Simulation summary

According to r2SCAN meta-GGA, Ti4MnBe3 [P4/mmm, #123] has a Ti 3d PDOS per atom integrated over occupied states of 2.8, a Ti 3d-band center vs. EF (occupied states) of -1.56 eV, a Mn 3d PDOS per atom integrated over occupied states of 6.0 and a Mn 3d-band center vs. EF (occupied states) of -1.38 eV.

According to r2SCAN meta-GGA, FeGa4Al [I4/mcm, #140] has an Al 3p PDOS per atom integrated over occupied states of 2.0 and an Al 3p-band center vs. EF (occupied states) of -4.43 eV.

According to r2SCAN meta-GGA, Ba3Cu4Si4 [C2/m, #12] has a Ba 5p PDOS per atom integrated over occupied states of 6.0, a Ba 5p-band center vs. EF (occupied states) of -13.20 eV, a Cu 3d PDOS per atom integrated over occupied states of 9.7, a Cu 3d-band center vs. EF (occupied states) of -3.07 eV, a Si 3p PDOS per atom integrated over occupied states of 3.6 and a Si 3p-band center vs. EF (occupied states) of -2.17 eV.

At the r2SCAN+rVV10 level, YInSnCl6 [P312, #149] shows an Y 4d PDOS per atom integrated over occupied states of 1.6, an In 5s PDOS per atom integrated over occupied states of 2.0, a VBM-referenced center of mass of the occupied In 5s partial DOS of -1.97 eV, an In 5p PDOS per atom integrated over occupied states of 0.7, a Sn 5s PDOS per atom integrated over occupied states of 2.0 and a VBM-referenced center of mass of the occupied Sn 5s partial DOS of -4.72 eV.

According to r2SCAN meta-GGA, SrAg6Al6 [Immm, #71] has an Ag 4d PDOS per atom integrated over occupied states of 9.8, an Ag 4d-band center vs. EF (occupied states) of -5.55 eV, an Al 3p PDOS per atom integrated over occupied states of 2.6 and an Al 3p-band center vs. EF (occupied states) of -3.76 eV.

At the r2SCAN+rVV10 level, Rb3Ce3CrSe8 [R-3m, #166] shows a Rb 4p PDOS per atom integrated over occupied states of 6.0, a Rb 4p-band center vs. EF (occupied states) of -11.27 eV, a Ce 5d PDOS per atom integrated over occupied states of 1.9 and a Cr 3d PDOS per atom integrated over occupied states of 4.6.

At the r2SCAN meta-GGA level, YAlSn [Cmcm] shows a Sn 5p PDOS per atom integrated over occupied states of 2.9 and a Sn 5p-band center vs. EF (occupied states) of -2.81 eV.

According to r2SCAN+rVV10, Tl9InTe6 [I4/m, #87] has a Te 5s PDOS per atom integrated over occupied states of 1.7, a Te 5s-band center vs. EF (occupied states) of -10.77 eV, a Te 5p PDOS per atom integrated over occupied states of 4.3 and a Te 5p-band center vs. EF (occupied states) of -2.12 eV.

At the r2SCAN+U level, TlCuAlF6 [C2, #5] shows a Tl 6s PDOS per atom integrated over occupied states of 1.9, a VBM-referenced center of mass of the occupied Tl 6s partial DOS of -1.41 eV, a Tl 6p PDOS per atom integrated over occupied states of 0.3, a VBM-referenced center of mass of the occupied Tl 6p partial DOS of -3.39 eV, a Cu 3d PDOS per atom integrated over occupied states of 9.1 and a VBM-referenced center of mass of the occupied Cu 3d partial DOS of -3.16 eV.

At the r2SCAN meta-GGA level, Ti6IrSn2 [P-62m, #189] shows a Ti 3d PDOS per atom integrated over occupied states of 2.9, a Ti 3d-band center vs. EF (occupied states) of -1.52 eV, an Ir 5d PDOS per atom integrated over occupied states of 7.9, an Ir 5d-band center vs. EF (occupied states) of -3.72 eV, a Sn 5s PDOS per atom integrated over occupied states of 1.4 and a Sn 5s-band center vs. EF (occupied states) of -8.10 eV.

At the r2SCAN+rVV10 level, Ge3Sb2O9 [P6_3/m, #176] shows a Sb 5p PDOS per atom integrated over occupied states of 1.4, a VBM-referenced center of mass of the occupied Sb 5p partial DOS of -3.61 eV, an O 2p PDOS per atom integrated over occupied states of 5.0 and a VBM-referenced center of mass of the occupied O 2p partial DOS of -3.28 eV.

At the r2SCAN meta-GGA level, AcGaO3 [Pm-3m] shows an Ac 5f PDOS per atom integrated over occupied states of 0.4, a VBM-referenced center of mass of the occupied Ac 5f partial DOS of -1.98 eV, an O 2p PDOS per atom integrated over occupied states of 4.8 and a VBM-referenced center of mass of the occupied O 2p partial DOS of -1.73 eV.

At the r2SCAN meta-GGA level, FeAuO [Cm, #8] shows a Fe 3d PDOS per atom integrated over occupied states of 6.2, a Fe 3d-band center vs. EF (occupied states) of -4.42 eV, an Au 5d PDOS per atom integrated over occupied states of 9.8, an Au 5d-band center vs. EF (occupied states) of -4.12 eV, an O 2p PDOS per atom integrated over occupied states of 5.1 and an O 2p-band center vs. EF (occupied states) of -5.85 eV.

At the r2SCAN meta-GGA level, Ti2NiIr2CuGa2 [P-4m2] shows a Cu 3d PDOS per atom integrated over occupied states of 9.7, a Cu 3d-band center vs. EF (occupied states) of -3.52 eV, a Ga 4s PDOS per atom integrated over occupied states of 1.2, a Ga 4s-band center vs. EF (occupied states) of -7.88 eV, a Ga 4p PDOS per atom integrated over occupied states of 2.7 and a Ga 4p-band center vs. EF (occupied states) of -4.08 eV.

At the r2SCAN+U level, Ba2LaCrO6 [C2/m] shows a Cr 3d PDOS per atom integrated over occupied states of 3.8, a VBM-referenced center of mass of the occupied Cr 3d partial DOS of -3.72 eV, an O 2p PDOS per atom integrated over occupied states of 4.9 and a VBM-referenced center of mass of the occupied O 2p partial DOS of -2.17 eV.

At the r2SCAN meta-GGA level, EuPt2InSi [P4/nmm, #129] shows a Eu 5d PDOS per atom integrated over occupied states of 1.7, a Eu 5d-band center vs. EF (occupied states) of -3.45 eV, a Eu 4f PDOS per atom integrated over occupied states of 6.8, a Eu 4f-band center vs. EF (occupied states) of -0.35 eV, a Pt 5d PDOS per atom integrated over occupied states of 9.0 and a Pt 5d-band center vs. EF (occupied states) of -3.79 eV.

According to r2SCAN meta-GGA, Nb4MoRu3 [Pmmm] has a Nb 4d PDOS per atom integrated over occupied states of 4.0, a Nb 4d-band center vs. EF (occupied states) of -3.29 eV, a Mo 4d PDOS per atom integrated over occupied states of 5.3, a Mo 4d-band center vs. EF (occupied states) of -2.71 eV, a Ru 4d PDOS per atom integrated over occupied states of 7.2 and a Ru 4d-band center vs. EF (occupied states) of -3.46 eV.

According to r2SCAN+rVV10, La3GaN [Pm-3m] has a La 5d PDOS per atom integrated over occupied states of 1.8, a La 5d-band center vs. EF (occupied states) of -1.68 eV, a La 4f PDOS per atom integrated over occupied states of 0.2, a La 4f-band center vs. EF (occupied states) of -1.92 eV, a Ga 4s PDOS per atom integrated over occupied states of 1.3 and a Ga 4s-band center vs. EF (occupied states) of -5.53 eV.

According to r2SCAN+rVV10, K3Gd3P4S16 [C2/c] has a K 3p PDOS per atom integrated over occupied states of 6.0, a VBM-referenced center of mass of the occupied K 3p partial DOS of -12.62 eV, a Gd 5d PDOS per atom integrated over occupied states of 1.8, a Gd 4f PDOS per atom integrated over occupied states of 7.1, a VBM-referenced center of mass of the occupied Gd 4f partial DOS of -4.29 eV and a P 3p PDOS per atom integrated over occupied states of 2.8.

According to r2SCAN meta-GGA, YCu3Zn [I4mm, #107] has an Y 4d PDOS per atom integrated over occupied states of 2.3, an Y 4d-band center vs. EF (occupied states) of -2.36 eV, a Cu 3d PDOS per atom integrated over occupied states of 9.8, a Cu 3d-band center vs. EF (occupied states) of -3.13 eV, a Zn 3d PDOS per atom integrated over occupied states of 9.9 and a Zn 3d-band center vs. EF (occupied states) of -7.52 eV.

According to r2SCAN+rVV10, Pd3Se4 [R-3m] has a Pd 4d PDOS per atom integrated over occupied states of 8.9, a Pd 4d-band center vs. EF (occupied states) of -3.45 eV, a Se 4p PDOS per atom integrated over occupied states of 4.2 and a Se 4p-band center vs. EF (occupied states) of -3.44 eV.

At the r2SCAN meta-GGA level, LaNi2B2C [I4/mmm, #139] shows a B 2p PDOS per atom integrated over occupied states of 2.5, a B 2p-band center vs. EF (occupied states) of -4.53 eV, a C 2p PDOS per atom integrated over occupied states of 3.3 and a C 2p-band center vs. EF (occupied states) of -4.74 eV.

At the r2SCAN meta-GGA level, Ba2Pt4ZnGa3 [P-4m2, #115] shows a Ga 4s PDOS per atom integrated over occupied states of 1.4, a Ga 4s-band center vs. EF (occupied states) of -6.55 eV, a Ga 4p PDOS per atom integrated over occupied states of 2.3 and a Ga 4p-band center vs. EF (occupied states) of -3.30 eV.

At the r2SCAN meta-GGA level, AgAuSn4 [P2/m, #10] shows a Sn 5p PDOS per atom integrated over occupied states of 2.5 and a Sn 5p-band center vs. EF (occupied states) of -3.36 eV.

At the r2SCAN meta-GGA level, Zr6Bi2Sb [P-62m, #189] shows a Zr 4d PDOS per atom integrated over occupied states of 3.2, a Zr 4d-band center vs. EF (occupied states) of -1.95 eV, a Bi 6s PDOS per atom integrated over occupied states of 1.6, a Bi 6s-band center vs. EF (occupied states) of -12.07 eV, a Bi 6p PDOS per atom integrated over occupied states of 3.6 and a Bi 6p-band center vs. EF (occupied states) of -3.82 eV.

According to r2SCAN+rVV10, C15H24Cl2FeN24O8 [R3] has a Fe 3d PDOS per atom integrated over occupied states of 6.6, a VBM-referenced center of mass of the occupied Fe 3d partial DOS of -0.64 eV, a C 2p PDOS per atom integrated over occupied states of 2.7, a VBM-referenced center of mass of the occupied C 2p partial DOS of -6.20 eV, an O 2p PDOS per atom integrated over occupied states of 4.7 and a VBM-referenced center of mass of the occupied O 2p partial DOS of -3.74 eV.

According to r2SCAN+U, Tl3Zn2NiF9 [P-3m1, #164] has a Ni 3d PDOS per atom integrated over occupied states of 8.1, a VBM-referenced center of mass of the occupied Ni 3d partial DOS of -2.56 eV, a F 2p PDOS per atom integrated over occupied states of 5.7 and a VBM-referenced center of mass of the occupied F 2p partial DOS of -3.32 eV.

According to r2SCAN meta-GGA, SrNiOS [P4/nmm, #129] has a Ni 3d PDOS per atom integrated over occupied states of 8.3, a VBM-referenced center of mass of the occupied Ni 3d partial DOS of -2.44 eV, an O 2p PDOS per atom integrated over occupied states of 5.2, a VBM-referenced center of mass of the occupied O 2p partial DOS of -3.64 eV, a S 3p PDOS per atom integrated over occupied states of 5.3 and a VBM-referenced center of mass of the occupied S 3p partial DOS of -2.35 eV.

According to r2SCAN meta-GGA, ordered Pt2Ga0.5Al0.5 [Cmcm, #63] has a Pt 5d PDOS per atom integrated over occupied states of 9.0, a Pt 5d-band center vs. EF (occupied states) of -3.70 eV, a Ga 4s PDOS per atom integrated over occupied states of 1.2, a Ga 4s-band center vs. EF (occupied states) of -7.65 eV, a Ga 4p PDOS per atom integrated over occupied states of 2.1 and a Ga 4p-band center vs. EF (occupied states) of -5.08 eV.

According to r2SCAN meta-GGA, AgBOF2 [P2_1/c, #14] has a F 2p PDOS per atom integrated over occupied states of 5.6 and a VBM-referenced center of mass of the occupied F 2p partial DOS of -4.97 eV.

According to r2SCAN meta-GGA, KPtPaS3 [Cmcm, #63] has a K 3p PDOS per atom integrated over occupied states of 6.0, a VBM-referenced center of mass of the occupied K 3p partial DOS of -14.41 eV, a Pt 5d PDOS per atom integrated over occupied states of 8.8, a VBM-referenced center of mass of the occupied Pt 5d partial DOS of -3.04 eV, a Pa 6d PDOS per atom integrated over occupied states of 2.9 and a Pa 5f PDOS per atom integrated over occupied states of 1.7.

At the r2SCAN meta-GGA level, Y3CoGa [C2/m, #12] shows an Y 4d PDOS per atom integrated over occupied states of 2.0, an Y 4d-band center vs. EF (occupied states) of -1.48 eV, a Co 3d PDOS per atom integrated over occupied states of 7.9, a Co 3d-band center vs. EF (occupied states) of -1.84 eV, a Ga 4s PDOS per atom integrated over occupied states of 1.2 and a Ga 4s-band center vs. EF (occupied states) of -6.20 eV.